Calculated properties

Formula  Symmetry  System  Theory  Remark  Result  measured
Li3IBr2  Cc, No. 9  -  r2SCAN+rVV10  -  electron mass (at 10° from a) 0.39 m_e; electron mass (across that direction) 0.40 m_e  -
CaP2O6  Cc  N on O's site, site 4a at 0.11 0.1 0.54  r2SCAN with HSE06 band edges  -  emission width at 300 K (electron capture at charge 0) 0.85 eV  -
Sc4CoBi  C2/c  -  r2SCAN meta-GGA  -  quadrupole coupling size (Bi) 278 MHz; highest NQR line (Bi) 46.2 MHz  -
C15 LaAl2  -  dilute S solute  r2SCAN meta-GGA  it replaces Al  heat of solution at saturation 3.21 eV; change of volume -1.7 Å³ per solute atom  -
tetragonal scheelite BiVO4  I41/a  -  r2SCAN meta-GGA  -  cohesive energy 5.17 eV per atom  -
amorphous SnZnGaInOx (Sn:Zn:Ga:In = 45:28:19:8)  -  -  r2SCAN+rVV10  a learned potential made the glass  harmonic heat capacity (100 K) 0.180 J/(g K); harmonic heat capacity (150 K) 0.264 J/(g K); harmonic heat capacity (200 K) 0.329 J/(g K); harmonic heat capacity (250 K) 0.378 J/(g K); harmonic heat capacity (300 K) 0.413 J/(g K); harmonic heat capacity (400 K) 0.458 J/(g K)  -
SrCa2O3  P-3m1, No. 164  self-trapped hole  r2SCAN meta-GGA  -  trapping energy 0.26 eV; level above valence band 0.87 eV; distortion energy 0.61 eV  -
Rb2GaB5O10·4H2O  C2221, No. 20  -  r2SCAN shifted to the HSE06 gap  -  refractive index at 589 nm (along a) 1.49; refractive index at 589 nm (along b) 1.50; refractive index at 589 nm (along c) 1.52  -
β-GaS  -  holes  HSE06 + SOC  -  highest power factor over relaxation time (300 K) 7.8 ×10¹⁰ W/(m K² s); highest power factor over relaxation time (600 K) 18 ×10¹⁰ W/(m K² s)  -
NiSnS  Pca21, No. 29  -  r2SCAN meta-GGA  -  permittivity at 633 nm (ε1) 12; permittivity at 633 nm (ε2) 29  -
MgSnF6  R-3, No. 148  -  r2SCAN meta-GGA  -  rms displacement at 298 K (Mg, c) 0.085 Å; rms displacement at 298 K (Mg, perpendicular to c) 0.090 Å; rms displacement at 298 K (Sn, c) 0.076 Å; rms displacement at 298 K (Sn, perpendicular to c) 0.081 Å; rms displacement at 298 K (F, c) 0.118 Å; rms displacement at 298 K (F, perpendicular to c) 0.115 Å  -
KAgHfTe2Se  P21/m, No. 11  Sr dopant on an Ag site (Sr_Ag)  HSE06 hybrid DFT  -  transition level above valence band (+1/0) 0.59 eV; transition level below conduction band (+1/0) 0.03 eV  -
Sr7Mn4O15  P21/c, No. 14  temperature: 600 K  r2SCAN+U  -  lattice thermal conductivity 1.2 W/(m K); isotopically pure lattice thermal conductivity 1.2 W/(m K); lattice thermal conductivity in 100 nm grains 1.2 W/(m K); lattice thermal diffusivity 0.42 mm²/s; isochoric heat capacity 2.96 MJ/(m³ K); heat capacity weighted anharmonic linewidth percent of frequency 6.2  -
Cd2MgSeTe2  Imm2  -  DFT-LDA  -  hole mass (harmonic mean over directions) 0.219 m_e; shear modulus (Hill average) 15.09 GPa; Young's modulus (Hill average) 40.91 GPa; Poisson's ratio (Hill average) 0.355; longitudinal speed of sound in a polycrystal 3.551 km/s  -
Mg4AuGa  R-3m  -  r2SCAN meta-GGA  -  permittivity at 633 nm (ε1) -11; permittivity at 633 nm (ε2) 6.7  -
Y4PtPTe2  P2/m  -  r2SCAN+rVV10  -  elastic constant (C11) 113 GPa; elastic constant (C12) 43.9 GPa; elastic constant (C13) 54.3 GPa; elastic constant (C22) 128 GPa; elastic constant (C23) 52.3 GPa; elastic constant (C33) 110 GPa  -
Mg6AuBi2(10-10) surface  P-62m, No. 189  13.2 Å thick layer  r2SCAN+SOC  -  density of states within about 0.2 eV of the Fermi level 0.157 states/eV per atom  -
Fe6Ge2P  P-62m, No. 189  -  r2SCAN meta-GGA  -  magnetisation 1.37 T; spin polarisation at Fermi level -35 %  -
Ca2Ir4GaGe3  P-4m2, No. 115  -  r2SCAN meta-GGA  -  resistivity times mean free path along worst axis 31.6 ×10⁻¹⁶ Ω m²  -
RuH(110) surface  Fm-3m, No. 225  9.8 Å thick layer  DFT-LDA  doubtful: it includes the strain energy of another functional's geometry  surface energy 2.86 J/m²  -
MnFeNi14  P4/mmm, No. 123  -  r2SCAN meta-GGA  -  site moments (Mn) 3.50 μB; site moments (Fe) 3.15 μB  -
YAlO3  R32  -  optB88-vdW  doubtful: it includes the strain energy of another functional's geometry  energy of formation -3.47 eV per atom  YAlO3 (perovskite, Pnma): formation enthalpy = -1813.4 kJ/mol, or -3.7589 eV/atom (298 K)
YTlGeBr6  P312, No. 149  neutral Br interstitial (Br_i), 27-atom supercell, elemental reference states  r2SCAN meta-GGA  -  defect formation energy 0.23 eV  -
V2Te2O9  Fdd2, No. 43  electrons  r2SCAN + SOC  The electrons are so heavy that they may hop rather than move in bands, which the calculation assumes  Seebeck coefficient at 300 K (doping 1e+18 per cm³) -732 μV/K; Seebeck coefficient at 300 K (doping 1e+19 per cm³) -533 μV/K; Seebeck coefficient at 300 K (doping 1e+20 per cm³) -335 μV/K; Seebeck coefficient at 300 K (doping 1e+21 per cm³) -137 μV/K  -